First-principles data

AgCsNpS₃ (space group Cmcm), (001) plane strained biaxially by +1.2%
functional: DFT (PBEsol)
magnetic moment per atom: 0.50 Bohr magnetons per atom